Computed values

intermetallic KAu₃Cd₂ (P6/mmm) / DFT (r2SCAN) / magnetization M: 0.00 μ_B/atom
Si₄C₃Ge (P-4m2) / PBE+SOC / DOS within ~0.4 eV of EF: 0.169 states/eV per atom
intermetallic Li₂CuSn (F-43m) / DFT (r2SCAN) / plasma energy (minimum over polarisation directions): 6.82 eV / solar absorptivity of a planar surface: 29 % / plasmonic quality factor −ε1/ε2 at 300 nm: 0.23 / reflectivity at 300 nm: 56 % / visible light transmittance of a film 10 nm thick: 88 % / polarization contrast in reflectance at 300 nm: 0 points
radium barium zinc nitride (RaBaZnN₂) (C2/m) / r2SCAN+rVV10 / magnetization M: 0.00 μ_B/atom
barium cadmium phosphide (BaCd₂P₂) (P-3m1) / PET-OMat-S (machine-learned potential) / average κL at 300 K: 3.612 W/(m K) / lattice contribution to the thermal conductivity normal to the c axis at 300 K: 3.812 W/(m K) / c-axis lattice thermal conductivity at 300 K: 3.212 W/(m K) / κl,avg (300 K, no isotope scattering): 3.710 W/(m K)
wurtzite ZnS (P6₃mc), (0001)-plane biaxial strain: +2.4% / GW (G0W0@PBE) / theoretical bandgap energy: 3.00 eV; vs measured: unstrained ZnS (2H, P63mc): band gap = 3.91 eV (2 K, gap at Gamma)
tungsten chromium boride (W₂CrB₄) (Immm) / DFT (r2SCAN) / calculated density: 11.76 g/cc / atomization energy per atom: 6.65 eV per atom / electronic DOS g(EF): 0.36 per eV per atom
lithium tungsten chloride (Li₂WCl₆) (P-1) / r2SCAN+U / theoretical Eg (direct): 1.34 eV
MoNCl₃ (P-1) / hybrid DFT (HSE06) / theoretical Eg (direct): 2.75 eV
WRuRhAl (P4mm) / DFT-PBEsol / Debye temperature from elastic constants: 452.2 K
AuRu(CN)3 (C2/m) / DFT (r2SCAN) / volume: 15.1 Å³ per atom
tetragonal LaC₂ (I4/mmm), +1% uniaxial strain parallel to [110] / MACE-MPA-0 (machine-learned potential) / strain-induced change in total energy: 0.809 meV atom⁻¹ / uniaxial stress σ (positive in tension): 1.488 GPa
WOSe₂ (Cmme), (201)-oriented surface / r2SCAN+rVV10 (remark: perhaps lowered by a distortion) / surface energy per unit area: 0.39 J/m^2
neptunium fluoride (NpF₃) (P6₃/mmc) / DFT (r2SCAN) / calculated density: 9.12 g/cc / formation energy with respect to competing phases: 72 meV atom⁻¹ / atomization energy per atom: 5.90 eV per atom; vs measured: NpF3 (P-3c1): density = 9.12 g/cm³ (given as specific gravity)
RbLi4F5 (F-43m) / hybrid DFT (HSE06) / volume: 13.1 Å³ per atom
lead mercury fluoride (PbHgF₆) (R-3) / DFT (r2SCAN) / formation energy per atom: -1.90 eV per atom
rubidium lead gallium oxide (RbPbGaO₄) (I-4) / hybrid DFT (HSE06) / theoretical Eg (direct): 2.98 eV / calculated density: 5.12 g/cc
CaHg2TiCl6 (Fm-3m) / hybrid DFT (HSE06) / theoretical bandgap energy: 0.88 eV
intermetallic LaGa₂Al₂ (I4/mmm) / the RPA on formation and cohesion (on PBEsol's orbitals) / RPA-calculated E_form: -0.52 eV per atom
scandium tantalum carbide (ScTaC₂) (R-3m) / DFT-PBE / volume: 11.7 Å³ per atom
wolframite-type NbGaO₄ / DFT (r2SCAN) / calculated density: 5.91 g/cc / formation energy with respect to competing phases: -11 meV atom⁻¹ / atomization energy per atom: 6.00 eV per atom
chromium osmium oxide (CrOsO₄) (P2/c) / DFT (r2SCAN) / maximum on-site magnetic moment: 2.23 μ_B / saturation magnetization: 0.00 T
zinc-blende AlP, (001)-plane biaxial strain: -1.5% / GFN1-xTB (tight binding) / strain-induced change in total energy: 3.181 meV atom⁻¹ / mean biaxial stress (tension positive): -1.620 GPa
CoS₂O₇ (C2) / r2SCAN+U (remark: the magnetic order is undecided) / magnetization M: 0.30 μ_B/atom